First-principles data

r2SCAN with HSE06 band edges predicts that La on Ga's site in beta-Ga2O3 in C2/m (site 4i at 0.34 0 0.19, in the growth that favours it most) has a formation energy at the VBM for charge state 0 of 2.46 eV.
r2SCAN shifted to the HSE06 gap predicts that SrAlTaO5 in C2/c has an index of refraction along b at a wavelength of 589 nm of 1.89, a refractive index at 589 nm for light polarized almost perpendicular to the bc plane of 1.90 and a refractive index at 589 nm at 8° to the c axis of 1.92.
r2SCAN+rVV10 predicts that FeBO₃(0001) [R3̄c] with a Zr(0001) [P6₃/mmc] overlayer (remark: this method failed a lab check: work of separation) has an interfacial work of separation of 2.87 J/m².
r2SCAN+SOC predicts that holes in Ag₂HgSe₃SnTe in Cm (remark: The undoped crystal's own electrons and holes change the coefficient by 10 μV/K or more up to 10¹⁹ per cm³ at 300 K, up to 10²⁰ at 600 K and up to 10²⁰ at 900 K, and the second set's often at heavier doping and lower temperature too. Those values, of which some even have their sign reversed, hang on the gap, and on giving electrons and holes the same relaxation time. r2SCAN can close a real gap. HSE06 gives these bands a gap of 0.23 eV) has a S (600 K, doping 1e+18 cm⁻³) of -29 uV/K, a S (600 K, doping 1e+19 cm⁻³) of 40 uV/K, a S (600 K, doping 1e+20 cm⁻³) of 182 uV/K and a S (600 K, doping 1e+21 cm⁻³) of 96 uV/K.